Crystal  Space group  Theory  Result
Sr3Zn4Sn2  C2/m, No. 12  r²SCAN  ħω_p 3.19 eV; rms electron group velocity at EF 5.34 ×10⁵ m/s; ρ·λ 28.1 ×10⁻¹⁶ Ω m²; lowest Drude plasma frequency 2.51 eV; largest principal plasma frequency 3.61 eV; resistivity–mean free path product along the best axis 20.6 ×10⁻¹⁶ Ω m²
YScAgAl  F-43m, No. 216  r²SCAN  ħω_p 3.24 eV; rms electron group velocity at EF 3.98 ×10⁵ m/s; ρ·λ 19.4 ×10⁻¹⁶ Ω m²
MnPd9Te2  P4/mmm, No. 123  r²SCAN  ħω_p 2.81 eV; rms electron group velocity at EF 2.69 ×10⁵ m/s; ρ·λ 18.6 ×10⁻¹⁶ Ω m²; lowest Drude plasma frequency 1.83 eV; largest principal plasma frequency 3.19 eV; resistivity–mean free path product along the best axis 14.6 ×10⁻¹⁶ Ω m²
Pd3RhTe8  C2/m  r2SCAN+rVV10  ħω_p 3.79 eV; rms electron group velocity at EF 6.48 ×10⁵ m/s; ρ·λ 24.6 ×10⁻¹⁶ Ω m²; lowest Drude plasma frequency 3.17 eV; largest principal plasma frequency 4.24 eV; resistivity–mean free path product along the best axis 20.9 ×10⁻¹⁶ Ω m²
Ba2Pd3In4Sn  P-4m2, No. 115  r²SCAN  ħω_p 3.63 eV; rms electron group velocity at EF 4.59 ×10⁵ m/s; ρ·λ 18.9 ×10⁻¹⁶ Ω m²; lowest Drude plasma frequency 1.81 eV; largest principal plasma frequency 4.26 eV; resistivity–mean free path product along the best axis 13.9 ×10⁻¹⁶ Ω m²
Ca2Pd3P  R-3m, No. 166  r²SCAN  ħω_p 4.68 eV; rms electron group velocity at EF 5.90 ×10⁵ m/s; ρ·λ 14.5 ×10⁻¹⁶ Ω m²; lowest Drude plasma frequency 3.99 eV; largest principal plasma frequency 5.83 eV; resistivity–mean free path product along the best axis 10.5 ×10⁻¹⁶ Ω m²
Sr2Cu3AgSn4  P-4m2, No. 115  r²SCAN  ħω_p 5.43 eV; rms electron group velocity at EF 8.31 ×10⁵ m/s; ρ·λ 14.3 ×10⁻¹⁶ Ω m²; lowest Drude plasma frequency 4.71 eV; largest principal plasma frequency 5.75 eV; resistivity–mean free path product along the best axis 12.5 ×10⁻¹⁶ Ω m²
Sc5SbS4  Immm, No. 71  r²SCAN  ħω_p 4.64 eV; rms electron group velocity at EF 5.65 ×10⁵ m/s; ρ·λ 13.6 ×10⁻¹⁶ Ω m²; lowest Drude plasma frequency 3.52 eV; largest principal plasma frequency 5.34 eV; resistivity–mean free path product along the best axis 10.9 ×10⁻¹⁶ Ω m²
Zr3Fe4Ge4  Immm, No. 71  r²SCAN  ħω_p 1.81 eV; rms electron group velocity at EF 2.02 ×10⁵ m/s; ρ·λ 32.3 ×10⁻¹⁶ Ω m²; lowest Drude plasma frequency 1.42 eV; largest principal plasma frequency 2.03 eV; resistivity–mean free path product along the best axis 24.5 ×10⁻¹⁶ Ω m²
Pd2PtGe  P4/mmm, No. 123  r²SCAN  ħω_p 2.31 eV; rms electron group velocity at EF 3.53 ×10⁵ m/s; ρ·λ 33.7 ×10⁻¹⁶ Ω m²; lowest Drude plasma frequency 2.21 eV; largest principal plasma frequency 2.50 eV; resistivity–mean free path product along the best axis 26.8 ×10⁻¹⁶ Ω m²
LaY2Au6  Immm  r²SCAN  ħω_p 3.84 eV; rms electron group velocity at EF 5.18 ×10⁵ m/s; ρ·λ 18.7 ×10⁻¹⁶ Ω m²; lowest Drude plasma frequency 3.19 eV; largest principal plasma frequency 4.46 eV; resistivity–mean free path product along the best axis 14.5 ×10⁻¹⁶ Ω m²
Am2O2I  C2/m, No. 12  r²SCAN  ħω_p 0.21 eV; rms electron group velocity at EF 0.42 ×10⁵ m/s; ρ·λ 516 ×10⁻¹⁶ Ω m²; lowest Drude plasma frequency 0.12 eV; largest principal plasma frequency 0.27 eV; resistivity–mean free path product along the best axis 351 ×10⁻¹⁶ Ω m²
Er3NiSi3  C2/m  r²SCAN  ħω_p 2.40 eV; rms electron group velocity at EF 2.83 ×10⁵ m/s; ρ·λ 25.7 ×10⁻¹⁶ Ω m²; lowest Drude plasma frequency 2.11 eV; largest principal plasma frequency 2.83 eV; resistivity–mean free path product along the best axis 18.9 ×10⁻¹⁶ Ω m²
Y3RhIn5  P-62m, No. 189  r²SCAN  ħω_p 3.09 eV; rms electron group velocity at EF 5.40 ×10⁵ m/s; ρ·λ 28.6 ×10⁻¹⁶ Ω m²; lowest Drude plasma frequency 2.82 eV; largest principal plasma frequency 3.22 eV; resistivity–mean free path product along the best axis 27.8 ×10⁻¹⁶ Ω m²
NbNi7As2  I4/mmm, No. 139  r²SCAN  ħω_p 2.76 eV; rms electron group velocity at EF 3.00 ×10⁵ m/s; ρ·λ 23.2 ×10⁻¹⁶ Ω m²; lowest Drude plasma frequency 1.87 eV; largest principal plasma frequency 3.10 eV; resistivity–mean free path product along the best axis 18.0 ×10⁻¹⁶ Ω m²
La4As3Se  I4/mmm, No. 139  r2SCAN+rVV10  ħω_p 3.21 eV; rms electron group velocity at EF 6.62 ×10⁵ m/s; ρ·λ 31.7 ×10⁻¹⁶ Ω m²; lowest Drude plasma frequency 3.06 eV; largest principal plasma frequency 3.28 eV; resistivity–mean free path product along the best axis 30.2 ×10⁻¹⁶ Ω m²